DFT results

DFT (PBEsol) predicts that BaSrCu3O5 (#38) has a lowest q = 0 optical phonon frequency ν_opt (minus sign if imaginary) of 41.12 cm^-1.
AM05 gives a (100)-oriented surface of MgLaNO (#29) (8.5 Å film) (remark: doubtful: it includes the strain energy of another functional's geometry) an E_surf of 0.82 J m-2.